First-principles data

InRh4Te8 (space group F-43m) by r2SCAN+rVV10 => states at the Fermi level 0.50 per eV per atom
MnFe2Pt5 intermetallic (space group Cmmm, no. 65) by DFT (r2SCAN) => states at the Fermi level 0.52 per eV per atom
P1 Se1 Ti2 (space group R3m, no. 160) by DFT (r2SCAN) => states at the Fermi level 0.65 per eV per atom
calcium rhodium phosphide (Ca2RhP) (space group Amm2, no. 38) by DFT (r2SCAN) => states at the Fermi level 0.29 per eV per atom
cobalt tin arsenide (CoSnAs) (space group P21/c, no. 14) by DFT (r2SCAN) => states at the Fermi level 0.45 per eV per atom
yttrium chromium silicide (YCrSi2) (space group Cmcm, no. 63) by DFT (r2SCAN) => states at the Fermi level 0.28 per eV per atom
Ge1 Se3 Y4 (space group Cmmm, no. 65) by DFT (r2SCAN) => states at the Fermi level 0.33 per eV per atom
nickel germanide (Ni3Ge) (space group P63/mmc, no. 194) by DFT (r2SCAN) => states at the Fermi level 0.52 per eV per atom
SrMgCu2 intermetallic (space group Pmmn, no. 59) by DFT (r2SCAN) => states at the Fermi level 0.46 per eV per atom
As3 La10 Se7 (space group C2/m, no. 12) by r2SCAN+rVV10 => states at the Fermi level 0.46 per eV per atom
La2ON (space group R-3m) by DFT (r2SCAN) => states at the Fermi level 0.30 per eV per atom
Fe3Ni3Al2 (space group Pmmm) by DFT (r2SCAN) => states at the Fermi level 0.66 per eV per atom